DFT results

Within HSE06+D3, orthorhombic BiN2F5 (Immm, orthorhombic) is found to have a unit cell volume (16 atoms) of 294.3 Å³ and a volume per atom of 18.39 Å³.
AuGeAs2 (C2/m) was studied in PET-OMat-S (machine-learned potential), where its unit cell volume (Z = 2) equals 165.8 Å³.
rhombohedral BiTe3 (R-3m, rhombohedral) was studied in r2SCAN+rVV10, where its unit cell volume (hexagonal axes) equals 825.8 Å³, its number of formula units Z equals 6 and its volume per atom equals 34.41 Å³.
Within DFT-PBEsol, tetragonal Hg2Mg (I4/mmm, tetragonal) is found to have a unit cell volume of 127.0 Å³ and a number of atoms in the cell of 6.
cubic Co3Al (Pm-3m, cubic) was studied in DFT-PBEsol (remark: doubtful), where its unit cell volume (Z = 1) equals 43.96 Å³ and its volume per atom equals 10.99 Å³.
Within BEEF-vdW, tetragonal Ge5S2Se3 (I4/mmm, tetragonal) is found to have a unit cell volume (20 atoms) of 454.5 Å³.
pyrite-type GeN2 (Pa-3, cubic) was studied in DFT-PBEsol, where its unit cell volume equals 102.8 Å³ and its number of formula units Z equals 4.
Within BEEF-vdW, Heusler SnCuRh2 is found to have a unit cell volume of 244.2 Å³ and a number of formula units Z of 4.